DFT results

When Cs2PoF6 (P-3m1) is calculated with r²SCAN, the magnetic moment per formula unit is 0.00 μB.

We ran r²SCAN+rVV10 on K4NpPu3S8 (R-3m) and found that its total magnetic moment per formula unit is 19.00 μB.

We ran r²SCAN on Sc3Pb (I4/mmm) and found that its total spin moment is 0.99 μB/formula unit.

When FePtMn2 (F-43m) is calculated with PBE (remark: another spin order may be lower), the net moment is 7.63 μB/formula unit.

When RuCoPbO6 (P-31c) is calculated with r²SCAN (remark: another spin order may be lower), the net magnetic moment is 1.21 μB/formula unit.

When TaNCl (Pmmn) is calculated with r²SCAN, the total magnetic moment is 0.00 μB/formula unit.

We ran r²SCAN on cubic zinc indium sulfide (Fd-3m) and found that its magnetic moment per formula unit is 0.00 μB.

When CrPt2Ag (P4/mmm) is calculated with r²SCAN, the magnetic moment per formula unit is 0.00 μB.

When Na3PtSb (P213) is calculated with r²SCAN, the total spin moment per formula unit is 0.00 μB.

When BiCdO2Cl (P21/m) is calculated with r²SCAN, the magnetic moment is 0.00 μB/formula unit.

When Te7S2 (P-3m1) is calculated with r²SCAN+rVV10, the total magnetic moment per formula unit is 0.00 μB.

When ZnAl2SiN4 (I-42m) is calculated with r²SCAN, the net magnetic moment is 0.00 μB per formula unit.

When Tl2Co3ScF12 (C2/m) is calculated with r²SCAN+U, the total magnetic moment per formula unit is 3.24 μB.

When sodium ferrite (NaFeO2) (P63/mmc) is calculated with r²SCAN+U, the net magnetic moment per formula unit is 0.00 μB.

We ran HSE06 on CaCu4P2 (R-3m) and found that its net magnetic moment per formula unit is 0.00 μB.

When FeVO4 (C2/m) is calculated with r²SCAN (remark: not the ground state), the net magnetic moment is 5.00 μB/formula unit.

We ran PBEsol+SOC on CoRh (P4/nmm) (remark: other calculations of this phase find no net moment) and found that its magnetic moment is 1.69 μB/formula unit.

We ran r²SCAN+rVV10 on Tl6Si2O7 (P-3) and found that its net magnetic moment is 0.00 μB/formula unit.

When ScFeGe (P4/nmm) is calculated with r²SCAN, the net moment is 0.00 μB per formula unit.

We ran PBE on Y2CrTe4 (Fd-3m) and found that its net magnetic moment is 4.00 μB/formula unit.

When TlV4O10 (C2/m) is calculated with r²SCAN (remark: the magnetic order is undecided), the total magnetic moment is 0.00 μB per formula unit.

When CrAl2 (I41/amd) is calculated with r²SCAN (remark: another spin order may be lower), the magnetic moment per formula unit is 2.79 μB.

We ran r²SCAN+rVV10 on yttrium oxyselenide (Y2O2Se) (P63/mmc) and found that its net moment is 0.00 μB/formula unit.

When K2Mg2AsP (P4mm) is calculated with HSE06, the net magnetic moment per formula unit is 0.00 μB.

We ran r²SCAN+U on Mo2O(PO4)2 (Pnma) (remark: the magnetic order is undecided) and found that its total magnetic moment is 4.00 μB/formula unit.

When L12-ordered PtFe3 is calculated with PBE, the magnetic moment is 8.55 μB/formula unit.

When Y3CuSi3 (C2/m) is calculated with r²SCAN, the total magnetic moment is 0.00 μB/formula unit.

We ran r²SCAN on LuMgIn (P-62m) and found that its net moment per formula unit is 0.00 μB.

When Pd2ThO4 (I41/a) is calculated with r²SCAN, the net moment is 0.00 μB/formula unit.

When VTeSe4 (C2/m) is calculated with HSE06+D3(BJ), the total magnetic moment is 1.03 μB per formula unit.

When Cs2LiAgF6 (P-3m1) is calculated with r²SCAN (remark: the magnetic order is undecided), the total magnetic moment is 2.0 μB per formula unit.

When Mn5Ta (P-62m) is calculated with LDA (remark: another spin order may be lower), the net magnetic moment is 14.33 μB/formula unit.